r2SCAN predicts that CsNa₂TcO₄ (I4̄2m) has a formation enthalpy of -1.72 eV per atom.

SCAN+rVV10 gives Li2InBS4 (Ama2) (remark: doubtful: it includes the strain energy of another functional's geometry) a formation enthalpy of -1.01 eV per atom.